Computed values

1. Rh-Ni compound Rh5Ni (Cmmm), lattice fixed to that of Rh5Pt: PBEsol+DMFT Sommerfeld coefficient 42.012 mJ/(mol K²)
2. Sr-Pd-In-Sn compound SrPd2InSn (P21/m): r2SCAN E_hull 0.0 meV per atom, cohesive energy Ec 3.86 eV/atom, DOS at EF 0.55 per eV per atom, unenhanced Sommerfeld coefficient γ 6.55 mJ/(mol K²), calculated density 7.59 g/cm3, E_form (SOC) -0.730 eV/atom
3. Y2GeO5 (C2/c): r2SCAN constant-volume heat capacity (Cv, 50 K) 24.0 J/(mol K), constant-volume heat capacity (Cv, 100 K) 67.2 J/(mol K), constant-volume heat capacity (Cv, 200 K) 123.2 J/(mol K), constant-volume heat capacity (Cv, 298 K) 152.8 J/(mol K), constant-volume heat capacity (Cv, 600 K) 184.0 J/(mol K), constant-volume heat capacity (Cv, 1000 K) 193.6 J/(mol K)
4. Sc6As3TeS2 (C2/m): r2SCAN E_hull 52 meV per atom, cohesive energy Ec 5.13 eV/atom, DOS at EF 0.39 per eV per atom, unenhanced Sommerfeld coefficient γ 11.0 mJ/(mol K²), calculated density 4.65 g/cm3, E_form (SOC) -1.714 eV/atom
5. niobium tungsten tantalum silicide NbWTa2Si4 (Pmm2): PBEsol+DMFT Sommerfeld coefficient 8.576 mJ/(mol K²)
6. glassy Lu2O3-HfO2-TiO2 (35.6 mol% TiO2 and 22.7 mol% Lu2O3, balance HfO2): r²SCAN+rVV10 (remark: a learned potential made the glass) vibrational entropy at 300 K 2.49 k_B per atom, zero point energy EZP 66.7 meV per atom
7. lanthanum tungsten oxide LaW8O24 (I4/mmm): r²SCAN+U E_hull 10 meV per atom, DOS at EF 0.13 per eV per atom, unenhanced Sommerfeld coefficient γ 10.6 mJ/(mol K²), calculated density 7.39 g/cm3, N(EF) with SOC 0.14 per eV per atom
8. lead niobium tin oxide Pb3Nb2SnO9 (P-3m1): PBEsol+DMFT Sommerfeld coefficient 23.08 mJ/(mol K²)
9. barium gold selenide Ba4AuSe3 (Pm-3m): r²SCAN+rVV10 E_hull 90 meV per atom, cohesive energy Ec 4.50 eV/atom, DOS at EF 0.33 per eV per atom, unenhanced Sommerfeld coefficient γ 6.16 mJ/(mol K²), calculated density 5.64 g/cm3, E_form (SOC) -1.899 eV/atom
10. V-Mo compound V15Mo (Cmmm): r2SCAN E_hull 14 meV per atom, cohesive energy Ec 4.75 eV/atom, DOS at EF 1.45 per eV per atom, unenhanced Sommerfeld coefficient γ 54.9 mJ/(mol K²), calculated density 6.59 g/cm3
11. HoCu3Fe4O12 (Im-3): r²SCAN+U constant-volume heat capacity (Cv, 50 K) 48 J/(mol K), constant-volume heat capacity (Cv, 100 K) 142 J/(mol K), constant-volume heat capacity (Cv, 200 K) 296 J/(mol K), constant-volume heat capacity (Cv, 298 K) 380 J/(mol K), constant-volume heat capacity (Cv, 600 K) 462 J/(mol K), constant-volume heat capacity (Cv, 1000 K) 486 J/(mol K)
12. Rb2TeSe2 (Cmc21): r²SCAN+rVV10 vibrational entropy S_vib at T = 50 K 53.0 J/(mol K), vibrational entropy S_vib at T = 100 K 117.0 J/(mol K), vibrational entropy S_vib at T = 200 K 195.5 J/(mol K), vibrational entropy S_vib at T = 298 K 244.0 J/(mol K), vibrational entropy S_vib at T = 600 K 330.0 J/(mol K), vibrational entropy S_vib at T = 1000 K 393.5 J/(mol K)